DFT results

- orthorhombic Ga₂NiYb (Cmcm): DFT-r2SCAN volume 17.1 Å³/atom